Computed values

orthorhombic CdBeTe<sub>2</sub> in No. 26; r²SCAN+rVV10; Cd root mean square displacement (1D RMSD) at 298 K 0.130 Å; Be root mean square displacement (1D RMSD) at 298 K 0.120 Å; Te root mean square displacement (1D RMSD) at 298 K 0.107 Å